Computed values

Formula	Space group	Functional	Result
LiTlC	F-43m	PBEsol+D3(BJ)	volume of the unit cell (Z = 4) 161.6 Å³; volume per atom 13.46 Å³
tetragonal lanthanum oxyfluoride	-	GGA-PBE	volume of the unit cell (Z = 2) 98.04 Å³
HgMg3S3Te	R3m	PET-MAD-S 1.6 (machine-learned potential)	volume of the unit cell (hexagonal axes) 617.4 Å³; number of atoms in the cell 24
Pt9FeCr2	P4/mmm	r²SCAN	volume of the unit cell 177.2 Å³; number of formula units Z 1
Mg2CdZnO4	R3m	GGA-PBE	volume of the unit cell (hexagonal axes) 257.1 Å³; number of formula units Z 3
NiPtHfSi2	I-4m2	vdW-DF-C09	volume of the unit cell 146.4 Å³; number of atoms in the cell 10; volume per atom 14.64 Å³
Sn2In3Pt3	Pm	GGA-PBEsol	volume of the unit cell 163.9 Å³; number of atoms in the cell 8; volume per atom 20.49 Å³
La4SiSeS2	P2/m	r²SCAN	volume of the unit cell 221.4 Å³; number of formula units Z 1
MnTlAs3S6	P31c	r²SCAN	volume of the unit cell (Z = 2) 543.2 Å³
Pt3B2	R-3c	GGA-PBEsol	volume of the unit cell (hexagonal axes, 30 atoms) 361.8 Å³
InYCa2	P4mm	r²SCAN	volume of the unit cell 135.7 Å³; number of formula units Z 1
Bi4TeS5	Pmn21	r2SCAN+D3(BJ)	volume of the unit cell 535.2 Å³; number of formula units Z 2